First-principles data

With r2SCAN, we obtain for FeRh2 (Cm) a convex hull distance ΔE_hull of 73 meV/atom, a cohesive energy of 5.27 eV per atom, a DOS(EF) of 0.78 per eV per atom, a bare electronic specific heat coefficient γ of 5.55 mJ/(mol K²) and a density of 10.85 g/cm3.
With r2SCAN, we obtain for orthorhombic SrPd6In6 (Immm) a convex hull distance ΔE_hull of 50 meV/atom, a cohesive energy of 3.72 eV per atom, a DOS(EF) of 0.57 per eV per atom, a bare electronic specific heat coefficient γ of 17.3 mJ/(mol K²) and a density of 9.30 g/cm3.
Calculations on TiTa4Nb3 (Pmmm) with r2SCAN yield a convex hull distance ΔE_hull of 31 meV/atom, a cohesive energy of 6.95 eV per atom, a DOS(EF) of 1.31 per eV per atom, a bare electronic specific heat coefficient γ of 24.72 mJ/(mol K²), a density of 12.18 g/cm3 and a formation energy with SOC of 0.018 eV per atom.
Calculations on orthorhombic ZrTaIr2 (Pmma) with r2SCAN yield a convex hull distance ΔE_hull of 84 meV/atom, a cohesive energy of 7.72 eV per atom, a DOS(EF) of 0.61 per eV per atom, a bare electronic specific heat coefficient γ of 5.80 mJ/(mol K²), a density of 16.05 g/cm3 and a formation energy with SOC of -0.744 eV per atom.
With r2SCAN, we obtain for orthorhombic TiFeNiIr (Pmmm) a convex hull distance ΔE_hull of 55 meV/atom, a cohesive energy of 5.77 eV per atom, a DOS(EF) of 0.54 per eV per atom, a bare electronic specific heat coefficient γ of 5.12 mJ/(mol K²), a density of 11.38 g/cm3 and a formation energy with SOC of -0.484 eV per atom.
Calculations on Sr2NiAgN (P4/mmm) with r2SCAN yield a convex hull distance ΔE_hull of 47 meV/atom, a cohesive energy of 3.64 eV per atom, a DOS(EF) of 0.47 per eV per atom, a bare electronic specific heat coefficient γ of 5.55 mJ/(mol K²) and a density of 5.60 g/cm3.
Calculations on orthorhombic Ca3Cu4Ge4 (Immm) with r2SCAN yield a convex hull distance ΔE_hull of 40 meV/atom, a cohesive energy of 3.82 eV per atom, a DOS(EF) of 0.44 per eV per atom, a bare electronic specific heat coefficient γ of 11.4 mJ/(mol K²) and a density of 5.57 g/cm3.
With r2SCAN, we obtain for orthorhombic CaYMg6 (Amm2) a convex hull distance ΔE_hull of 38 meV/atom, a cohesive energy of 2.12 eV per atom, a DOS(EF) of 0.66 per eV per atom, a bare electronic specific heat coefficient γ of 12.48 mJ/(mol K²) and a density of 2.20 g/cm3.
In the lab, Sr (Fm-3m) shows a cohesive energy of 39.1 kcal/mol, or 1.7 eV per atom (298 K) and a Sommerfeld coefficient of 3.65 mJ/(mol K²). In the lab, Sr (α, Fm-3m) shows a density of 2.6 g/cm³ (300 K). Calculations on Sr (P63/mmc) with r2SCAN yield a convex hull distance ΔE_hull of 0.0 meV/atom, a cohesive energy of 1.81 eV per atom, a DOS(EF) of 1.17 per eV per atom, a bare electronic specific heat coefficient γ of 2.75 mJ/(mol K²) and a density of 2.56 g/cm3.
Calculations on rhombohedral MnAuS2 (R-3m) with r2SCAN yield a convex hull distance ΔE_hull of 12 meV/atom, a cohesive energy of 3.75 eV per atom, a DOS(EF) of 0.34 per eV per atom, a bare electronic specific heat coefficient γ of 3.24 mJ/(mol K²), a density of 6.53 g/cm3 and a formation energy with SOC of -0.603 eV per atom.
Calculations on Ag5Au (P-62m) with r2SCAN yield a convex hull distance ΔE_hull of 7 meV/atom, a cohesive energy of 3.00 eV per atom, a DOS(EF) of 0.27 per eV per atom, a bare electronic specific heat coefficient γ of 3.78 mJ/(mol K²), a density of 11.74 g/cm3 and a formation energy with SOC of -0.034 eV per atom.
With r2SCAN, we obtain for RhPt2Ge3 (R-3c) a convex hull distance ΔE_hull of 77 meV/atom, a cohesive energy of 5.20 eV per atom, a DOS(EF) of 0.40 per eV per atom, a bare electronic specific heat coefficient γ of 5.70 mJ/(mol K²), a density of 11.8 g/cm3 and a formation energy with SOC of -0.443 eV per atom.
With r2SCAN, we obtain for orthorhombic BaSrGa4 (Immm) a convex hull distance ΔE_hull of 9 meV/atom, a cohesive energy of 3.11 eV per atom, a DOS(EF) of 0.42 per eV per atom, a bare electronic specific heat coefficient γ of 5.94 mJ/(mol K²) and a density of 5.10 g/cm3.
With r2SCAN, we obtain for tetragonal SrPtAl6 (P4/mmm) a convex hull distance ΔE_hull of 0.0 meV/atom, a cohesive energy of 4.17 eV per atom, a DOS(EF) of 0.27 per eV per atom, a bare electronic specific heat coefficient γ of 5.12 mJ/(mol K²), a density of 4.62 g/cm3 and a formation energy with SOC of -0.538 eV per atom.
Calculations on cubic Er3Os4Ge13 (Pm-3n) with r2SCAN (remark: 4f levels left out) yield a convex hull distance ΔE_hull of 32 meV/atom, a DOS(EF) of 0.32 per eV per atom, a bare electronic specific heat coefficient γ of 15.0 mJ/(mol K²), a density of 10.08 g/cm3 and a formation energy with SOC of -0.323 eV per atom.
With r2SCAN, we obtain for Sr2Rh4Bi3 (Cmce) a convex hull distance ΔE_hull of 78 meV/atom, a cohesive energy of 4.00 eV per atom, a DOS(EF) of 0.65 per eV per atom, a bare electronic specific heat coefficient γ of 13.77 mJ/(mol K²), a density of 10.08 g/cm3 and a formation energy with SOC of -0.373 eV per atom.